Simulation summary

HSE06 run on FrFe(SeO4)2 in R-3, No. 148 finished: theoretical energy gap = 4.0 eV
HSE06 run on Ir2RhPt in Pmm2, No. 25 finished: theoretical energy gap = 0.0 eV
HSE06 run on NpP2O7 in Pa-3 finished: theoretical energy gap = 3.8 eV
r2SCAN run on CaMgAg2Au4 in R-3m finished: theoretical energy gap = 0.0 eV
HSE06 run on Ta4CO3 in Pm-3m, No. 221 finished: theoretical energy gap = 0.0 eV
HSE06 run on TlInBrCl in R3m finished: theoretical energy gap = 2.2 eV
LDA run on Mg4RhCu in P4/mmm, No. 123 finished: theoretical energy gap = 0.0 eV
PBEsol run on MoSbO5 in C2/c, No. 15, external pressure of 4 GPa finished: theoretical energy gap = 0.0 eV
HSE06 run on NH4CN7 in P2_1, No. 4 finished: theoretical energy gap = 4.8 eV
r2SCAN run on TiWGe in P-62m, No. 189 finished: theoretical energy gap = 0.0 eV
HSE06 run on YMnInBr6 in P-31c, No. 163 finished: theoretical energy gap = 3.7 eV
HSE06 run on MgZn4S4Te in I-4m2, No. 119, lattice fixed to that of MgCd4S4Te finished: theoretical energy gap = 1.6 eV